Simulation summary

delta-Al₃Pd₂ [P-3m1] by optPBE-vdW => unit cell volume (5 atoms) 81.87 Å³
MgCs₄As₂ [R-3m] by HSE06 => cell volume V (hexagonal axes, Z = 3) 1033 Å³
Zr₃Ba₄Se₁₀ [I4/mmm] by r²SCAN+D3(BJ) => conventional cell volume (Z = 2) 1008 Å³
GaRu₂P [P2₁] by PBEsol => unit cell volume (8 atoms) 107.6 Å³
Mo₇CrCa₈Ba₈F₅₆ [P1] by r²SCAN+U => unit cell volume (80 atoms) 1198 Å³, volume per atom 14.97 Å³
RbFrH₂Cl₄ [I422] by r²SCAN+rVV10 => cell volume V 454.4 Å³, number of atoms in the cell 16
HgN₆ [P2₁/c] by rev-vdW-DF2 => unit cell volume 468.4 Å³, number of atoms in the cell 28, volume per atom 16.73 Å³
Sc₂NaS₃ [P-3m1] by r2SCAN => unit cell volume (6 atoms) 115.0 Å³
Ta₄Ge₃C [P-43m] by LDA => unit-cell volume 162.2 Å³, number of formula units Z 1
ZnCdSeTe [P3m1] by PBEsol => unit cell volume 112.3 Å³, number of formula units Z 1, volume per atom 28.07 Å³
MoMg₃Li₅O₈F [P1] by r2SCAN => cell volume V 160.6 Å³, number of atoms in the cell 18, volume per atom 8.920 Å³
GeSb₂Se₆ [P1] by r²SCAN+rVV10 => unit-cell volume 244.4 Å³, number of atoms in the cell 9
AlKTe₂ [Immm] by PBEsol => unit cell volume (16 atoms) 610.0 Å³, volume per atom 38.13 Å³
Ag₅As [R32] by SevenNet-l3i5 (machine-learned potential) => cell volume (hexagonal axes) 328.4 Å³, number of atoms in the cell 18
Ba2TiNbO6 [P4/mmm] by r2SCAN => unit-cell volume 132.9 Å³, number of atoms in the cell 10, volume per atom 13.29 Å³
Sn₂S₃Se [R-3m] by r2SCAN => unit cell volume (hexagonal axes) 884.0 Å³, number of atoms in the cell 36